Formula  Space group  Case  Functional  Result
TlSrTiBr6  Cc, monoclinic  -  r2SCAN+U+rVV10  valence band edge splitting ΔEv between spin channels 0.75 eV; fully spin-polarised energy range at the bottom of the conduction band 0.66 eV
Ag2PbTiF8  P2/m, monoclinic  -  r2SCAN  ΔEf -2.54 eV/atom
LuMo5  P4/mmm, tetragonal  -1% [100] uniaxial strain  PET-OMAD-S (machine-learned potential)  strain energy 1.283 meV atom⁻¹; uniaxial tensile stress (negative in compression) -2.514 GPa
In3Ga  I4/mmm  -  optB88-vdW  N(E) within ~0.2 eV of EF 0.492 states/eV per atom
GeVTe6  C2/m, monoclinic  -  r2SCAN+rVV10 shifted to the HSE06 gap  long-wavelength refractive index 4.93; ion-clamped dielectric constant 24.3; index of refraction at 589 nm 3.89; static electronic birefringence 2.285; refractive-index anisotropy at 589 nm 0.035; optical absorption edge at 1 μm⁻¹ (direct transitions only) 0.81 eV
Ba2SrUO6  P21/c, monoclinic  -  r2SCAN  root-mean-square displacement of Ba along one axis at 0 K 0.039 Å; root-mean-square displacement of Sr along one axis at 0 K 0.038 Å; root-mean-square displacement of U along one axis at 0 K 0.026 Å; root-mean-square displacement of O along one axis at 0 K 0.066 Å
CaMgAuIn  Cmc21, orthorhombic  -  r2SCAN  stiffness coefficient c44 24.9 GPa; stiffness coefficient c55 46.4 GPa; stiffness coefficient c66 29.6 GPa
MgPd6Pt5  Cmmm, orthorhombic  -  r2SCAN  volume-normalised absorption cross-section of a small spherical particle in water over 400–700 nm 14 μm²/μm³; volume-normalised absorption cross-section of a small spherical particle in water over 700–1350 nm 2.5 μm²/μm³